First-principles data

crystal & space group & system & experiment & theory & coefficient of the T-linear term in the electronic heat capacity [mJ/(mol K²)] \\
\hline
V4AlC2P & P-6m2 & - & - & PBEsol+DMFT & 8.152 \\
Sc3RuGa2Al3 & P-62m & - & - & PBEsol+DMFT & 10.395 \\
TiAl6 & C2/m, no. 12 & - & - & PBEsol+DMFT & 13.559 \\
MoZn5 & P-62m, no. 189 & - & - & PBEsol+DMFT & 6.060 \\
Ni2Ag3 & R-3m & - & - & PBEsol+DMFT & 22.920 \\
Ni4Au2CuAg2 & C2/m, no. 12 & - & - & PBEsol+DMFT & 55.206 \\
Ta3WMo2 & P4/mmm & - & - & PBEsol+DMFT & 9.582 \\
Cd4Cu2S5O & C2/m, no. 12 & - & - & PBEsol+DMFT & 2.00 \\
Co2NiCu & R3m, no. 160 & (11-20) facet, film 4.9 angstroms in thickness & - & PBEsol+DMFT & 89.40 \\
RuCoNi3Ag3 & P1, no. 1 & - & - & PBEsol+DMFT & 133.28 \\
Ti6AgAl & P-6m2, no. 187 & - & - & PBEsol+DMFT & 43.520 \\
VZrCN & R-3m, no. 166 & in the unit cell of VTiCN & - & PBEsol+DMFT & 3.972 \\
SrCuSe2 & Cmcm, no. 63 & - & - & PBEsol+DMFT & 1.212 \\
V3Te2Se4 & Cm, no. 8 & - & - & PBEsol+DMFT & 24.903 \\
NbCo4Al5 & P4/mmm, no. 123 & - & - & PBEsol+DMFT & 12.31 \\
MgCo2Sn & P4/mmm, no. 123 & - & - & PBEsol+DMFT & 8.108 \\
CoB & Pnma & - & Sommerfeld coefficient = 0.66 mJ/(mol K²) & PBEsol+DMFT & 0.622 \\
ZrTiAs & I4/mmm, no. 139 & (100) facet, film 3.7 angstroms in thickness & - & PBEsol+DMFT & 13.311 \\
HfVS3Se & Pm & - & - & PBEsol+DMFT & 24.624 \\
AgCu2Cl4 & P-42m, no. 111 & 1 GPa & - & PBEsol+DMFT & 31.654 \\
W5VN6 & P-6m2, no. 187 & - & - & PBEsol+DMFT & 14.46 \\
Ti6AlSn & Pmm2, no. 25 & - & - & PBEsol+DMFT & 21.848 \\
NbPtSTe3 & P3m1, no. 156 & - & - & PBEsol+DMFT & 16.332 \\
BaRh2GeAs & Fmm2, no. 42 & - & - & PBEsol+DMFT & 5.825 \\
Co2ZnAl3 & P4/mmm & (110) surface, 4.0 Å film & - & PBEsol+DMFT & 22.860 \\
Cr2B3 & Cmcm, no. 63 & - & - & PBEsol+DMFT & 10.995 \\
TiPd & P4/mmm, no. 123 & (110) facet, film 9.9 angstroms in thickness & - & PBEsol+DMFT & 12.150 \\
CaPdSiN & P4/nmm, no. 129 & - & - & PBEsol+DMFT & 2.608 \\
PdF3 & R-3c, no. 167 & - & - & PBEsol+DMFT & 12.308 \\
Hf2Nb2Se3STe4 & P1, no. 1 & - & - & PBEsol+DMFT & 17.74 \\
gamma TiAl & - & - & - & PBEsol+DMFT & 5.856 \\
TiV4W & F-43m & - & - & PBEsol+DMFT & 34.926 \\